Computed values

Q: What does r2SCAN give for beta-Al2TiO5 [Cmcm]?
A: The mean net atomic charge of Al from Bader analysis is 2.59 e, the mean net atomic charge of Ti from Bader analysis is 2.34 e and the mean net atomic charge of O from Bader analysis is -1.51 e.

Task: estimate the r2SCAN+rVV10 result for C₁₂H₉ClMnN₈ [P1̄].
Answer: mean net atomic charge of Mn from Bader analysis 1.53 e, mean net atomic charge of C from Bader analysis 0.18 e, mean net atomic charge of N from Bader analysis -0.53 e, mean net atomic charge of H from Bader analysis 0.10 e and mean net atomic charge of Cl from Bader analysis -0.25 e

Task: estimate the r2SCAN+U result for Mo₃(PO₄)₄ [P2₁/c].
Answer: mean net atomic charge of Mo from Bader analysis 2.50 e, mean net atomic charge of P from Bader analysis 3.91 e and mean net atomic charge of O from Bader analysis -1.45 e

Task: estimate the r2SCAN result for MgTi₂Ni₃ [P4/mmm].
Answer: mean net atomic charge of Mg from Bader analysis 1.54 e, mean net atomic charge of Ti from Bader analysis 1.36 e and mean net atomic charge of Ni from Bader analysis -1.42 e

Task: estimate the r2SCAN result for Y₃SbO₃ [C2/m].
Answer: mean net atomic charge of Y from Bader analysis 2.08 e, mean net atomic charge of Sb from Bader analysis -1.79 e and mean net atomic charge of O from Bader analysis -1.48 e

Task: estimate the r2SCAN+rVV10 result for C₁₀H₈BrNO₃ [P2₁].
Answer: mean net atomic charge of C from Bader analysis 0.27 e, mean net atomic charge of H from Bader analysis 0.11 e, mean net atomic charge of O from Bader analysis -0.98 e, mean net atomic charge of N from Bader analysis -0.66 e and mean net atomic charge of Br from Bader analysis -0.01 e

Q: What does r2SCAN+U give for AgNi(SO₄)₂ [C2/m]?
A: The mean net atomic charge of Ag from Bader analysis is 1.17 e, the mean net atomic charge of Ni from Bader analysis is 1.49 e, the mean net atomic charge of S from Bader analysis is 4.09 e and the mean net atomic charge of O from Bader analysis is -1.35 e.

Task: estimate the r2SCAN result for NaMo6Se8 [R-3].
Answer: mean net atomic charge of Na from Bader analysis 0.88 e, mean net atomic charge of Mo from Bader analysis 0.87 e and mean net atomic charge of Se from Bader analysis -0.76 e

Task: estimate the r2SCAN+rVV10 result for Ba₄SiI₃ [P2/c].
Answer: mean net atomic charge of Ba from Bader analysis 1.24 e, mean net atomic charge of Si from Bader analysis -2.20 e and mean net atomic charge of I from Bader analysis -0.92 e

Q: What does r2SCAN+rVV10 give for C₁₆H₃₂N₈O₄PtS₄ [P1̄]?
A: The mean net atomic charge of N from Bader analysis is -1.32 e, the mean net atomic charge of H from Bader analysis is 0.16 e, the mean net atomic charge of Pt from Bader analysis is 0.27 e, the mean net atomic charge of C from Bader analysis is 0.64 e, the mean net atomic charge of O from Bader analysis is -1.28 e and the mean net atomic charge of S from Bader analysis is -0.03 e.

Q: What does r2SCAN give for WMoNi₂ [Pm]?
A: The mean net atomic charge of W from Bader analysis is 0.38 e, the mean net atomic charge of Mo from Bader analysis is 0.44 e and the mean net atomic charge of Ni from Bader analysis is -0.41 e.

Task: estimate the r2SCAN+rVV10 result for C₁₄H₁₂BBrF₄O₂ [P1̄].
Answer: mean net atomic charge of C from Bader analysis 0.12 e, mean net atomic charge of H from Bader analysis 0.10 e, mean net atomic charge of B from Bader analysis 2.51 e, mean net atomic charge of O from Bader analysis -1.18 e, mean net atomic charge of Br from Bader analysis 0.41 e and mean net atomic charge of F from Bader analysis -0.87 e